Simulation summary

La2MnCoSi2 (P-4m2) by SevenNet-l3i5 (machine-learned potential) -> volume of the conventional unit cell (Z = 1) 121.2 Å³, volume per atom 20.20 Å³
PtNiSi2 (No. 31) by PET-OMAD-S (machine-learned potential) -> volume of the conventional unit cell 107.5 Å³, number of formula units Z 2
LaPt4Zn (F-43m) by r2SCAN meta-GGA -> volume of the conventional unit cell 441.4 Å³, number of formula units Z 4
Ni2GeSi (No. 11) by DFT (PBE) -> volume of the conventional unit cell 103.9 Å³, number of formula units Z 2
Al2PAs (No. 156) by MACE-MPA-0 (machine-learned potential) -> volume of the conventional unit cell 88.24 Å³, number of formula units Z 1
TiAu5 (No. 65) by HISS -> volume of the conventional unit cell (Z = 2) 208.5 Å³, volume per atom 17.38 Å³
InGaAl2B2Sb6 (No. 5) by DFT-LDA -> volume of the conventional unit cell 608.1 Å³, number of formula units Z 2
RuOsSi2 (P21) by r2SCAN meta-GGA -> volume of the conventional unit cell (Z = 2) 105.8 Å³
CuAu-ordered InAlAs2 by r²SCAN+rVV10 -> volume of the conventional unit cell 100.9 Å³, number of formula units Z 1
MgCoO2 (No. 123) by rigid-ion Morse (force field) (remark: not the ground state) -> volume of the conventional unit cell (Z = 1) 38.15 Å³
Ba2CaTaO6 (No. 12) by SevenNet-0 (machine-learned potential) -> volume of the conventional unit cell 317.3 Å³, number of atoms in the cell 20
tetragonal BaO2 by SevenNet-0 (machine-learned potential) -> volume of the conventional unit cell (6 atoms) 104.3 Å³